{"formula": "TlMgCuS₂", "sg": "P2/c, monoclinic", "case": "at 1.5 GPa", "xc": "PET-OMAD-S (machine-learned potential)", "remark": "without LO-TO splitting", "highest zone-center phonon [cm-1]": 408}
{"formula": "Li₂NiO₂", "sg": "Cmc2₁, orthorhombic", "xc": "r2SCAN+U", "largest atomic moment [μB]": 1.68, "magnetisation [T]": 0.00, "lead of parallel spins over the best other order [meV per magnetic atom]": -4}